We ran r²SCAN on BaMgGe [P4/nmm, #129] and found that its specific heat c at room temperature is 0.312 J/g·K and its molar electronic heat capacity C_e is 0.3 J/(mol K).
We ran PBEsol+DMFT on MgCuS2 [P3m1, #156] and found that its electronic specific heat coefficient is 5.684 mJ/(mol K²).
When D024 ZrPd3 is calculated with r²SCAN, the E_hull is 0.0 meV atom⁻¹, the cohesive energy is 5.34 eV per atom, the total density of states (TDOS) at E_F is 0.19 per eV per atom, the bare Sommerfeld coefficient is 1.84 mJ/(mol K²) and the density ρ is 10.65 g/cm³.
When SrMgSe2 [R-3m, #166] is calculated with r²SCAN+rVV10, the constant-volume heat capacity at 50 K is 34.0 J/(mol K), the constant-volume heat capacity at 100 K is 70.8 J/(mol K), the constant-volume heat capacity at 200 K is 90.8 J/(mol K), the constant-volume heat capacity at 298 K is 95.6 J/(mol K), the constant-volume heat capacity at 600 K is 98.8 J/(mol K) and the constant-volume heat capacity at 1000 K is 99.2 J/(mol K).
We ran r²SCAN on Sc6Zn5Ge [Cmmm, #65] and found that its E_hull is 39 meV atom⁻¹, its cohesive energy is 3.43 eV per atom, its total density of states (TDOS) at E_F is 0.77 per eV per atom, its bare Sommerfeld coefficient is 21.8 mJ/(mol K²) and its density ρ is 5.03 g/cm³.
When Ti4Rh [R-3m] is calculated with PBEsol+DMFT, the electronic specific heat coefficient is 16.895 mJ/(mol K²).
When Y3Co2In3 [P-62m, #189] is calculated with PBEsol+DMFT, the electronic specific heat coefficient is 20.144 mJ/(mol K²).
We ran PBEsol+DMFT at 600 K with a fixed double counting on Cr8GaGe3C4 [Pmm2, #25] and found that its share of the density of states projected onto magnetic ions at the poorer gap edge in dynamical mean-field theory (0 if there is no gap or a wide band sets it) is 0.00 % and its electronic heat capacity coefficient by DMFT is 62 mJ/(mol K²).
When LaY4Sc [C2/m] is calculated with r²SCAN, the E_hull is 80 meV atom⁻¹, the cohesive energy is 3.99 eV per atom, the total density of states (TDOS) at E_F is 1.17 per eV per atom, the bare Sommerfeld coefficient is 16.56 mJ/(mol K²) and the density ρ is 4.55 g/cm³.
When Y2Mg2In [Cmmm, #65] is calculated with r²SCAN, the E_hull is 103 meV atom⁻¹, the cohesive energy is 3.07 eV per atom, the total density of states (TDOS) at E_F is 0.62 per eV per atom, the bare Sommerfeld coefficient is 7.30 mJ/(mol K²) and the density ρ is 4.34 g/cm³.
When ScInS3 [Cmc21] is calculated with r²SCAN+rVV10, the constant-volume heat capacity at 50 K is 30.0 J/(mol K), the constant-volume heat capacity at 100 K is 65.0 J/(mol K), the constant-volume heat capacity at 200 K is 101.0 J/(mol K), the constant-volume heat capacity at 298 K is 113.0 J/(mol K), the constant-volume heat capacity at 600 K is 121.5 J/(mol K) and the constant-volume heat capacity at 1000 K is 123.5 J/(mol K).
When Sc4HfAg3 [P4/mmm, #123] is calculated with r²SCAN, the E_hull is 36 meV atom⁻¹, the cohesive energy is 4.06 eV per atom, the total density of states (TDOS) at E_F is 0.89 per eV per atom, the bare Sommerfeld coefficient is 16.88 mJ/(mol K²), the density ρ is 6.82 g/cm³ and the DFT+SOC formation energy is -0.174 eV per atom.
We ran r²SCAN on ScZnGa4 [Immm, #71] and found that its E_hull is 63 meV atom⁻¹, its cohesive energy is 3.09 eV per atom, its total density of states (TDOS) at E_F is 0.28 per eV per atom, its bare Sommerfeld coefficient is 3.96 mJ/(mol K²) and its density ρ is 6.36 g/cm³.
When TiCuGa [Cmcm, #63] is calculated with r²SCAN, the E_hull is 45 meV atom⁻¹, the cohesive energy is 4.14 eV per atom, the total density of states (TDOS) at E_F is 0.41 per eV per atom, the bare Sommerfeld coefficient is 2.91 mJ/(mol K²) and the density ρ is 7.12 g/cm³.
When Y4AuInO [Cmcm] is calculated with r²SCAN, the E_hull is 83 meV atom⁻¹, the cohesive energy is 4.94 eV per atom, the total density of states (TDOS) at E_F is 0.29 per eV per atom, the bare Sommerfeld coefficient is 4.83 mJ/(mol K²), the density ρ is 6.77 g/cm³ and the DFT+SOC formation energy is -1.365 eV per atom.
We ran PBEsol+DMFT on full-Heusler TiMn2Ge [Fm-3m, #225] and found that its electronic specific heat coefficient is 25.660 mJ/(mol K²).